[r²SCAN+U] NiCrO(PO₄) (C2/c): K/μ = 1.81, longitudinal wave speed c_L = 8.46 km/s, speed of sound (transverse waves) = 4.77 km/s, average elastic wave velocity v_m = 5.31 km/s, characteristic Debye temperature Θ = 718 K, κ_L,min = 2.1 W m⁻¹ K⁻¹
[r²SCAN] Pb₃(SeO₃)₂I₂ (C2/c): K/μ = 1.50, longitudinal wave speed c_L = 2.48 km/s, speed of sound (transverse waves) = 1.47 km/s, average elastic wave velocity v_m = 1.63 km/s, characteristic Debye temperature Θ = 173 K, κ_L,min = 0.38 W m⁻¹ K⁻¹